First-principles data

1. PbLiN (P4₂/mmc, #131): DFT (PBE) cell volume (Z = 2) 103.6 Å³, volume per atom 17.27 Å³
2. Fe₂MnSi (Fm3̄m, #225): DFT-LDA cell volume 163.5 Å³, number of formula units Z 4
3. Pt4GeSi (Pmmn): MACE-MPA-0 (machine-learned potential) (remark: doubtful: it relaxed to a cell whose proportions differ from the given one's by over 8%) cell volume (12 atoms) 184.5 Å³
4. Al₂InP₂Sb (Cm, #8): MS-B86bl cell volume 302.7 Å³, number of formula units Z 2
5. Ge₇STe₆ (R3̄m, #166): r2SCANh cell volume (hexagonal axes) 1069 Å³, number of atoms in the cell 42, volume per atom 25.45 Å³
6. La₂Se₃ (lanthanum sesquiselenide) (P3̄m1, #164): DFT (PBE) cell volume 152.7 Å³, number of formula units Z 1, volume per atom 30.54 Å³
7. W₃VTi₂ (P4/mmm, #123): MACE-MPA-0 (machine-learned potential) cell volume (Z = 1) 93.14 Å³
8. GaRh₄Mg₂Si (P4/mmm, #123): r2SCAN meta-GGA cell volume (Z = 1) 108.0 Å³, volume per atom 13.50 Å³
9. NbNaO₂ (P6₃/mmc, #194): r2SCAN+rVV10 cell volume 86.24 Å³, number of atoms in the cell 8, volume per atom 10.78 Å³
10. Ni₂CaAs₂ (I4/mmm, #139): r2SCAN meta-GGA cell volume (Z = 2) 163.4 Å³
11. NiCoZr₂Ge₂ (Pmc2₁, #26): HSE06 hybrid DFT cell volume 184.1 Å³, number of formula units Z 2
12. In₂B₂PSbAs₂ (Pm, #6): mBEEF cell volume (Z = 1) 164.6 Å³
13. Pt3Bi2S2 (I213): r2SCAN meta-GGA cell volume 613.2 Å³, number of formula units Z 4
14. NiCuZr₄ (I422, #97): DFT (PBEsol) cell volume 216.2 Å³, number of formula units Z 2
15. Ti₃ZrO₈ (P2/c, #13): HSE06 hybrid DFT cell volume 288.2 Å³, number of formula units Z 2, volume per atom 12.01 Å³
16. BaLa2ZnO5 (I4/mcm): r2SCAN+D4 cell volume 547.9 Å³, number of formula units Z 4
17. C₁₀H₈CdClN₃O₂ (P1̄, #2): r2SCAN+rVV10 cell volume (50 atoms) 546.5 Å³
18. TiZrSrBaN₄ (P4mm, #99): r2SCAN meta-GGA cell volume 131.4 Å³, number of formula units Z 1
19. Al₅Co₃Ru₂ (P6̄m2, #187): DFT (PBE) cell volume 137.3 Å³, number of atoms in the cell 10
20. ZnCl₂ (zinc dichloride) (R3̄m, #166): RPBE+D3+U cell volume (hexagonal axes) 191.4 Å³, number of formula units Z 3
21. BiAl₅Sb₄ (R3m, #160): HSE06+D3 cell volume (hexagonal axes) 858.6 Å³, number of atoms in the cell 30
22. Bi₂S₂Te (I4/mmm, #139): HSE06 hybrid DFT cell volume 273.4 Å³, number of formula units Z 2, volume per atom 27.34 Å³
23. LuRu2Si2 (I4/mmm): PET-OMAD-S (machine-learned potential) cell volume 158.5 Å³, number of formula units Z 2, volume per atom 15.85 Å³
24. IrSc₂Sr₃O₉ (P3̄m1, #164): r2SCAN meta-GGA cell volume (15 atoms) 196.6 Å³